DFT results

Compound & Functional & Valence offset (film less substrate) [eV] & experimental value \\
\hline
Ge(100)/Si(100) stack, fit 2 & r2SCAN+rVV10 with HSE06 band edges & 0.82 & the interface of Si with Ge: valence band offset 0.22 eV (Ge's edge is the higher, (100) face, pseudomorphic, strained Si on Ge substrate, X-ray photoelectron spectroscopy) \\